Simulation summary

EAM (force field) run on γ-MoNi₃ (remark: doubtful: it relaxed to a cell whose proportions differ from the given one's by over 8%) finished: unit cell volume = 95.69 Å³, number of formula units Z = 2
rev-vdW-DF2 run on LaBiTe3 (space group R3m) finished: unit cell volume (hexagonal axes, 15 atoms) = 549.5 Å³
PBEsol run on hexagonal diamond Si (space group P63/mmc) finished: unit cell volume = 80.13 Å³, number of atoms in the cell = 4
r2SCAN run on TiVN₂ (space group C2/c, no. 15) finished: unit cell volume = 148.5 Å³, number of atoms in the cell = 16
PET-OMat-S (machine-learned potential) run on Mg₂HfIn (space group P4/mmm, no. 123) finished: volume of the unit cell = 85.16 Å³, number of atoms in the cell = 4
r2SCAN run on Mg3Cd3Pt4Au2 (space group I4/mmm) finished: volume of the conventional unit cell = 406.0 Å³, number of atoms in the cell = 24
PET-OMat-S (machine-learned potential) run on In₅GaAs₃Sb₃ (space group Pmm2, no. 25) finished: unit cell volume = 383.4 Å³, number of atoms in the cell = 12
PBEsol run on MgPb (space group R-3m, no. 166) finished: unit-cell volume (hexagonal axes) = 153.8 Å³, number of formula units Z = 3
r2SCAN run on Na2ZnSiO4 (space group C2221) finished: cell volume V = 403.8 Å³, number of formula units Z = 4
r2SCAN run on Y₄GePSe₂ (space group P2/m, no. 10) finished: cell volume (Z = 1) = 194.0 Å³, volume per atom = 24.25 Å³
r2SCAN+rVV10 run on HfTi₂N₃I₃ (space group Pmmn, no. 59) finished: unit cell volume (Z = 2) = 393.7 Å³
PBE run on V₆AlP (space group Pm-3, no. 200) finished: volume of the conventional unit cell (8 atoms) = 105.5 Å³, volume per atom = 13.19 Å³